First-principles data

r2SCAN meta-GGA run on Y4IrGa12 in Im-3m finished: E_hull = 18 meV/atom, E_coh = 4.05 eV/atom, N(EF) = 0.27 per eV per atom, bare Sommerfeld coefficient = 10.9 mJ/(mol K²), volumetric mass density = 7.33 g/cm³, SOC-corrected formation energy = -0.651 eV/atom
r2SCAN meta-GGA run on cubic ordered Mg₀.₁₂₅Zn₀.₈₇₅Se in F4̄3m finished: phonon contribution to the entropy (T = 50 K) = 9.2 J/(mol K), phonon contribution to the entropy (T = 100 K) = 26.0 J/(mol K), phonon contribution to the entropy (T = 200 K) = 53.0 J/(mol K), phonon contribution to the entropy (T = 298 K) = 71.4 J/(mol K), phonon contribution to the entropy (T = 600 K) = 105.2 J/(mol K), phonon contribution to the entropy (T = 1000 K) = 130.4 J/(mol K)
r2SCAN meta-GGA run on orthorhombic FeCo₆Ga₅ in Cmmm finished: heat capacity at constant volume (50 K) = 47 J/(mol K), heat capacity at constant volume (100 K) = 160 J/(mol K), heat capacity at constant volume (200 K) = 251 J/(mol K), heat capacity at constant volume (298 K) = 276 J/(mol K), heat capacity at constant volume (600 K) = 293 J/(mol K), heat capacity at constant volume (1000 K) = 298 J/(mol K)
r2SCAN meta-GGA run on orthorhombic MgScInS₄ in Imma finished: phonon contribution to the entropy (T = 50 K) = 16.1 J/(mol K), phonon contribution to the entropy (T = 100 K) = 56.7 J/(mol K), phonon contribution to the entropy (T = 200 K) = 136.5 J/(mol K), phonon contribution to the entropy (T = 298 K) = 196.7 J/(mol K), phonon contribution to the entropy (T = 600 K) = 312.2 J/(mol K), phonon contribution to the entropy (T = 1000 K) = 399.7 J/(mol K)